Calculated properties

Task: estimate the HSE06+D3 result for MoSe2 [P63/mmc].
Answer: calculated direct gap Eg^dir 2.01 eV and calculated density 7.47 g/cc
In the lab, it shows a smallest direct gap of 1.57 eV (300 K, A exciton transition energy, exciton binding not added) and a density of 6.9 g/cm³.